DFT results

KNa<sub>2</sub>TlF<sub>6</sub> [R3] by DFT-r2SCAN => n-type DOS effective mass 0.89 m_e, electron effective density of states (Nc) at room temperature 2.1e+19 cm⁻³, m<sub>h</sub> 40 m_e, density-of-states mass m<sub>d</sub>* for holes 31 m_e, valence-band effective DOS at room temperature 4.3e+21 cm⁻³, splitting of the top two valence bands 0.00 eV
ammonium aluminium borohydride [Fddd] by r²SCAN+rVV10 => n-type DOS effective mass 2.2 m_e, electron effective density of states (Nc) at room temperature 8.4e+19 cm⁻³, gap to the next-higher conduction band 0.00 eV, m<sub>h</sub> 4.1 m_e, density-of-states mass m<sub>d</sub>* for holes 5.2 m_e, valence-band effective DOS at room temperature 3e+20 cm⁻³
ytterbium oxychloride [R-3m] by r²SCAN+rVV10 => n-type DOS effective mass 14 m_e, electron effective density of states (Nc) at room temperature 1.3e+21 cm⁻³, E(next same-spin CB) − E(lowest CB) 0.00 eV, energy separation to the opposite-spin conduction band minimum 4.02 eV, m<sub>h</sub> 3.8 m_e, density-of-states mass m<sub>d</sub>* for holes 2.4 m_e
Mg<sub>3</sub>V<sub>4</sub>(PO<sub>4</sub>)<sub>6</sub> [P-1] by r²SCAN+U => n-type DOS effective mass 24 m_e, electron effective density of states (Nc) at room temperature 3e+21 cm⁻³, E(next same-spin CB) − E(lowest CB) 0.01 eV, density-of-states mass m<sub>d</sub>* for holes 20 m_e, valence-band effective DOS at room temperature 2.2e+21 cm⁻³, energy offset ΔE to the next same-spin valence band 0.02 eV
C<sub>2</sub>H<sub>6</sub>K<sub>3</sub>O<sub>8</sub>P [P-1] by r²SCAN+rVV10 => n-type DOS effective mass 0.84 m_e, electron effective density of states (Nc) at room temperature 1.9e+19 cm⁻³, gap to the next-higher conduction band 0.35 eV, density-of-states mass m<sub>d</sub>* for holes 21 m_e, valence-band effective DOS at room temperature 2.4e+21 cm⁻³, splitting of the top two valence bands 0.02 eV
NaPu(HF2)2F2 [P21/c] by DFT-r2SCAN => n-type DOS effective mass 35 m_e, electron effective density of states (Nc) at room temperature 5.2e+21 cm⁻³, E(next same-spin CB) − E(lowest CB) 0.00 eV, density-of-states mass m<sub>d</sub>* for holes 42 m_e, valence-band effective DOS at room temperature 6.9e+21 cm⁻³, energy offset ΔE to the next same-spin valence band 0.00 eV
chalcopyrite copper gallium sulfide by DFT-r2SCAN => n-type DOS effective mass 0.18 m_e, electron effective density of states (Nc) at room temperature 1.9e+18 cm⁻³, gap to the next-higher conduction band 1.03 eV, m<sub>h</sub> 0.91 m_e, density-of-states mass m<sub>d</sub>* for holes 0.94 m_e, valence-band effective DOS at room temperature 2.3e+19 cm⁻³; vs observed: hole mass 0.69 m_e (chalcopyrite)
K<sub>2</sub>CeAs<sub>2</sub>O<sub>6</sub> [P-3m1] by DFT-r2SCAN => n-type DOS effective mass 48 m_e, electron effective density of states (Nc) at room temperature 8.3e+21 cm⁻³, gap to the next-higher conduction band 0.18 eV, m<sub>h</sub> 3.0 m_e, density-of-states mass m<sub>d</sub>* for holes 7.6 m_e, valence-band effective DOS at room temperature 5.2e+20 cm⁻³
Nd<sub>2</sub>(HPO<sub>3</sub>)<sub>3</sub>·H<sub>2</sub>O [P2<sub>1</sub>/c] by DFT-r2SCAN => n-type DOS effective mass 8.5 m_e, electron effective density of states (Nc) at room temperature 6.2e+20 cm⁻³, gap to the next-higher conduction band 0.00 eV, m<sub>h</sub> 25 m_e, density-of-states mass m<sub>d</sub>* for holes 16 m_e, valence-band effective DOS at room temperature 1.6e+21 cm⁻³
Ra<sub>2</sub>NpAmO<sub>6</sub> [Fm-3m] by DFT-r2SCAN => n-type DOS effective mass 6.9 m_e, electron effective density of states (Nc) at room temperature 4.6e+20 cm⁻³, E(next same-spin CB) − E(lowest CB) 0.08 eV, m<sub>h</sub> 3.0 m_e, density-of-states mass m<sub>d</sub>* for holes 4.1 m_e, valence-band effective DOS at room temperature 2.1e+20 cm⁻³
KNaWS<sub>4</sub> [P2<sub>1</sub>/m] by r²SCAN+rVV10 => n-type DOS effective mass 1.1 m_e, electron effective density of states (Nc) at room temperature 2.9e+19 cm⁻³, gap to the next-higher conduction band 0.44 eV, m<sub>h</sub> 1.5 m_e, density-of-states mass m<sub>d</sub>* for holes 4.1 m_e, valence-band effective DOS at room temperature 2.1e+20 cm⁻³
ordered Ba<sub>0.2</sub>Sr<sub>0.8</sub>H<sub>2</sub> [R-3m] by DFT-r2SCAN => n-type DOS effective mass 1.3 m_e, electron effective density of states (Nc) at room temperature 3.8e+19 cm⁻³, gap to the next-higher conduction band 0.36 eV, m<sub>h</sub> 0.43 m_e, density-of-states mass m<sub>d</sub>* for holes 0.41 m_e, valence-band effective DOS at room temperature 6.6e+18 cm⁻³
Sr4TeS3 [R-3m] by r²SCAN+rVV10 => n-type DOS effective mass 1.0 m_e, electron effective density of states (Nc) at room temperature 2.5e+19 cm⁻³, gap to the next-higher conduction band 0.80 eV, m<sub>h</sub> 1.2 m_e, density-of-states mass m<sub>d</sub>* for holes 2.3 m_e, valence-band effective DOS at room temperature 8.9e+19 cm⁻³
BaLaCoTaO<sub>6</sub> [Cm] by r²SCAN+U => n-type DOS effective mass 4.6 m_e, electron effective density of states (Nc) at room temperature 2.5e+20 cm⁻³, E(next same-spin CB) − E(lowest CB) 0.57 eV, m<sub>h</sub> 5.0 m_e, density-of-states mass m<sub>d</sub>* for holes 7.7 m_e, valence-band effective DOS at room temperature 5.3e+20 cm⁻³
Nb<sub>3</sub>SeBr<sub>3</sub>Cl<sub>4</sub> [P3m1] by r²SCAN+rVV10 => n-type DOS effective mass 5.9 m_e, electron effective density of states (Nc) at room temperature 3.6e+20 cm⁻³, gap to the next-higher conduction band 0.66 eV, m<sub>h</sub> 9.4 m_e, density-of-states mass m<sub>d</sub>* for holes 12 m_e, valence-band effective DOS at room temperature 1e+21 cm⁻³
Mn<sub>3</sub>FeCr<sub>8</sub>O<sub>16</sub> [Cm] by r²SCAN+U => n-type DOS effective mass 1.4 m_e, electron effective density of states (Nc) at room temperature 4.1e+19 cm⁻³, E(next same-spin CB) − E(lowest CB) 0.02 eV, energy separation to the opposite-spin conduction band minimum 0.15 eV, m<sub>h</sub> 20 m_e, density-of-states mass m<sub>d</sub>* for holes 11 m_e
Rb2CuTaS4 [Fddd] by r²SCAN+rVV10 => n-type DOS effective mass 4.8 m_e, electron effective density of states (Nc) at room temperature 2.7e+20 cm⁻³, gap to the next-higher conduction band 0.00 eV, m<sub>h</sub> 2.9 m_e, density-of-states mass m<sub>d</sub>* for holes 8.1 m_e, valence-band effective DOS at room temperature 5.8e+20 cm⁻³
CsAgPb2Cl6 [P1] by r²SCAN+rVV10 => n-type DOS effective mass 1.5 m_e, electron effective density of states (Nc) at room temperature 4.7e+19 cm⁻³, gap to the next-higher conduction band 0.11 eV, m<sub>h</sub> 0.80 m_e, density-of-states mass m<sub>d</sub>* for holes 0.76 m_e, valence-band effective DOS at room temperature 1.7e+19 cm⁻³
ScTa(PO<sub>4</sub>)<sub>2</sub>(SO<sub>4</sub>) [Cc] by DFT-r2SCAN => n-type DOS effective mass 5.5 m_e, electron effective density of states (Nc) at room temperature 3.3e+20 cm⁻³, gap to the next-higher conduction band 0.10 eV, m<sub>h</sub> 4.9 m_e, density-of-states mass m<sub>d</sub>* for holes 5.4 m_e, valence-band effective DOS at room temperature 3.1e+20 cm⁻³
C<sub>5</sub>HF<sub>4</sub>N [Pnma] by r²SCAN+rVV10 => n-type DOS effective mass 3.0 m_e, electron effective density of states (Nc) at room temperature 1.3e+20 cm⁻³, gap to the next-higher conduction band 0.00 eV, m<sub>h</sub> 20 m_e, density-of-states mass m<sub>d</sub>* for holes 15 m_e, valence-band effective DOS at room temperature 1.4e+21 cm⁻³
SrCuScSe<sub>3</sub> [P2<sub>1</sub>/m] by DFT-r2SCAN => n-type DOS effective mass 1.2 m_e, electron effective density of states (Nc) at room temperature 3.2e+19 cm⁻³, gap to the next-higher conduction band 0.38 eV, m<sub>h</sub> 0.98 m_e, density-of-states mass m<sub>d</sub>* for holes 2.0 m_e, valence-band effective DOS at room temperature 6.8e+19 cm⁻³
KNaV<sub>2</sub>O<sub>6</sub> [C2/c] by DFT-r2SCAN => n-type DOS effective mass 18 m_e, electron effective density of states (Nc) at room temperature 1.9e+21 cm⁻³, gap to the next-higher conduction band 0.00 eV, m<sub>h</sub> 17 m_e, density-of-states mass m<sub>d</sub>* for holes 18 m_e, valence-band effective DOS at room temperature 1.9e+21 cm⁻³
copper diselenite [Pbcn] by DFT-r2SCAN => n-type DOS effective mass 13 m_e, electron effective density of states (Nc) at room temperature 1.2e+21 cm⁻³, E(next same-spin CB) − E(lowest CB) 0.00 eV, m<sub>h</sub> 8.8 m_e, density-of-states mass m<sub>d</sub>* for holes 11 m_e, valence-band effective DOS at room temperature 9.7e+20 cm⁻³
Li<sub>2</sub>CdUS<sub>4</sub> [P2/m] by DFT-r2SCAN => n-type DOS effective mass 2.9 m_e, electron effective density of states (Nc) at room temperature 1.3e+20 cm⁻³, E(next same-spin CB) − E(lowest CB) 0.14 eV, energy separation to the opposite-spin conduction band minimum 0.81 eV, m<sub>h</sub> 1.8 m_e, density-of-states mass m<sub>d</sub>* for holes 3.2 m_e